rhombohedral CdSe [R3m, #160]; r²SCAN; unit cell volume (hexagonal axes, 36 atoms): 1039 Å³
NbPd2 [Immm]; HSE06; unit cell volume (Z = 2): 92.67 Å³; volume per atom: 15.45 Å³